AlB2-type BaGa2 was studied in vdW-DF2, where its V/N equals 32.6 Å^3/atom.
monoclinic As2GaGe [No. 8] was studied in r2SCAN, where its V/N equals 25.6 Å^3/atom.